r²SCAN+rVV10 run on Bi4 Ge1 Te7 (P3̄m1, no. 164) finished: cell volume = 401.7 Å³, number of formula units Z = 1
PBEsol+D3(BJ) run on C5N4 (R3c) finished: volume of the unit cell (hexagonal axes) = 730.0 Å³, number of formula units Z = 6
PET-OMat (a learned potential that was trained on PBE), at its own relaxed structure and not DFT's run on L12 scandium trialuminide finished: unit cell volume (Z = 1) = 69.12 Å³, volume per atom = 17.28 Å³
r²SCAN+SOC run on YNbN2 (R-3m) finished: unit cell volume (hexagonal axes, Z = 3) = 147.2 Å³